Ag2PdBr5 (Cmcm, no. 63); r²SCAN+rVV10; hull distance: 30 meV atom⁻¹; cohesion energy: 2.64 eV atom⁻¹; Fermi-level density of states: 0.24 per eV per atom; bare Sommerfeld coefficient: 4.48 mJ/(mol K²); density: 5.51 g/cm^3
Ag2CuNiO4 (P2/m); r²SCAN+U; hull distance: 2 meV atom⁻¹; Fermi-level density of states: 0.27 per eV per atom; bare Sommerfeld coefficient: 5.12 mJ/(mol K²); density: 7.19 g/cm^3
Nb6MnRh (Pm-3, no. 200); r²SCAN; hull distance: 4 meV atom⁻¹; cohesion energy: 6.08 eV atom⁻¹; Fermi-level density of states: 0.81 per eV per atom; bare Sommerfeld coefficient: 15.28 mJ/(mol K²); density: 8.68 g/cm^3
ZrNb2Mo (P4/mmm, no. 123); r²SCAN; hull distance: 77 meV atom⁻¹; cohesion energy: 6.04 eV atom⁻¹; Fermi-level density of states: 1.14 per eV per atom; bare Sommerfeld coefficient: 10.80 mJ/(mol K²); density: 8.36 g/cm^3